Computed values

compound & space group & case & theory & result \\
\hline
monoclinic HfSi₄C₄Sn & Cm & -3% biaxial strain in the (001) plane & optB88-vdW & calculated band gap 0.00 eV \\
monoclinic TlCr₂V₃S₈ & Cm & - & DFT-r2SCAN & net moment 0.29 μB/atom \\
Pd2PtZn3 & P4/mmm & - & DFT-r2SCAN & reflectance (450 nm) 49 %; reflectance (550 nm) 56 %; reflectance (633 nm) 60 %; reflectance (650 nm) 61 % \\
Ca3SnSe4 & - & (110) film, about 12 Å thick ({100} on the underlying cubic axes), with Mg for the outermost Ca & DFT-r2SCAN & electron affinity 3.35 eV \\
monoclinic ScGaTiO₅ & P2₁/c & - & r2SCAN+U & energy of formation -3.11 eV/atom \\
trigonal BaMgNiF₆ & P3̄1c & - & r2SCAN+U and HSE06 & static permittivity 6.8 \\
LiHgCl3 & Cmc21 & - & r2SCAN+rVV10 & hole mass (along c) 1.9 m_e; hole mass (along a) 3.4 m_e; hole mass (along b) 6.8 m_e \\
monoclinic BaMg₂Ga₂N₄ & Cm & at 600 K & DFT-r2SCAN & frequency below which heat is carried (50%) 59 cm-1; frequency below which heat is carried (90%) 274 cm-1 \\
Sr2NbN3 & C2/c & - & DFT-HSE06 & calculated least direct gap 3.41 eV; calculated band gap with spin-orbit coupling 3.36 eV \\
BaPt4Bi12 & Im-3 & - & r2SCAN+rVV10 & elastic constant (C11) 114 GPa; elastic constant (C12) 56.0 GPa; elastic constant (C44) 13.4 GPa \\
tetragonal Sr₂Ag₂O₅ & P4₂/m & - & DFT-r2SCAN & volume 15.0 Å³/atom \\
monoclinic Pd₆CuIn₃ & P2₁/m & - & DFT-r2SCAN & electrons per atom (filled shells, In 5p) 2.0; band centre from the Fermi level (filled shells, In 5p) -3.85 eV \\